## ordered Mg0.25Hg0.25Zn0.5Te (R3m)
r²SCAN results
mass per unit volume: 5.699 g/cm³
average distance from each atom to its closest neighbor: 2.704 angstrom
a: 4.458 angstrom
lattice constant c: 43.98 angstrom
average nearest-neighbor distance at the 4-coordinate Te site: 2.738 angstrom

## Nb3CoSe8 (P-6m2)
r2SCAN+rVV10 results
mass per unit volume: 6.32 g/cm³
E_compound − E_competing phases: 63 meV per atom
cohesive energy: 4.69 eV/atom
density of states at the Fermi energy: 0.47 per eV per atom

## GaAlIn4P4Sb2 (P1)
r²SCAN results
mass per unit volume: 4.815 g/cm³
average distance from each atom to its closest neighbor: 2.493 angstrom
a: 7.301 angstrom
unit cell dimension b: 7.301 angstrom
lattice constant c: 7.303 angstrom
average nearest-neighbor distance at the 4-coordinate P site: 2.513 angstrom

## ordered SnTe0.25Se0.75 (Pm)
r2SCAN+rVV10 results
mass per unit volume: 6.10 g/cm³
E_compound − E_competing phases: 14 meV per atom
cohesive energy: 3.47 eV/atom